Simulation summary

* ZrPt₂S₂Se₄ in No. 12: BEEF-vdW electron band mass 0.90 mₑ
* NaYSiS₄ in No. 11: DFT-r2SCAN electron band mass 1.10 mₑ
* Cs₂LiSmBr₆ in No. 225: r²SCAN+rVV10 electron band mass 1.40 mₑ